Simulation summary

## trigonal ScGe2SbS5 (P3m1), 2D sheet, layer count 2
rev-vdW-DF2 results
energy of cleavage: 0.44 J m-2

## 3R-molybdenum disulfide (R3m), 2D sheet, 1 monolayer
r2SCAN+D3(BJ) results
energy of cleavage: 0.44 J m-2

## trigonal HfSSe (P3m1), 2D sheet, layer count 2
PBE+D3(BJ) results
energy of cleavage: 0.43 J m-2

## monoclinic HfZr2Se5Te (Cm), 2D sheet, layer count 2
PBE+D3(BJ) results
energy of cleavage: 0.47 J m-2

## rhombohedral Bi2SSeTe (R3m), 2D sheet, 1 monolayer
PBE+D3(BJ) results
energy of cleavage: 0.44 J m-2

## trigonal SnSSe (P3m1), 2D sheet, 1 monolayer
LDA results
energy of cleavage: 0.22 J m-2

## NbSnS3Se (Cm), sheet, 2 layers
rVV10 results
energy of cleavage: 0.39 J m-2

## rhombohedral carbon (R-3m), 2D sheet, 1 monolayer
optB86b-vdW results
energy of cleavage: 0.39 J m-2